Formula, Space group, Case, Method, Remark, Result
"amorphous In–Ga–Zn–O (14.3 at.% In, 14.3 at.% Ga, 14.3 at.% Zn and 57.1 at.% O)", -, Ni_{Ga}, HSE06 hybrid DFT, this method failed its lab check; a learned potential made the glass, standard deviation of the (0/-1) charge transition level above the VBM across sites 0.25 eV
ordered W₀.₅Mo₀.₅Se₂, #187, "V_{Mo}, at the allowed chemical potentials that minimize its formation energy", r2SCAN+rVV10 with HSE06 band edges, -, defect formation energy at mid-gap 3.35 eV
amorphous Tb₀.₈Si₀.₂O₁.₆/GaN, -, -, r2SCAN meta-GGA, a learned potential made the glass, ρ (insulator) 6.935 g/cc; insulator's high-frequency relative permittivity ε∞ 3.522
In3AlP4, P-43m, -, r2SCAN meta-GGA, -, heat capacity per unit mass at 300 K 0.358 kJ/(kg K)
Mg₄IrAu₃, #123, Mössbauer signal from 193Ir nuclei, r2SCAN meta-GGA, -, Ir isomer shift relative to Ir metal -0.34 mm/s
AuAlSe₂, #166, -, MS-PBEl, -, mean atomic volume 23 Å³/atom
GaAlS₃, #159, -, r2SCAN+rVV10, -, exfoliation energy per unit area 20.0 meV/Å^2
Rb₄Ge₃B₆O₁₇, #9, -, r2SCAN shifted to the HSE06 gap, -, RI (long-wavelength limit) 1.59; optical dielectric constant 2.54; n at 589 nm 1.61; birefringence in the long-wavelength limit 0.020; birefringence Δn at 589 nm 0.021; Abbe no. 71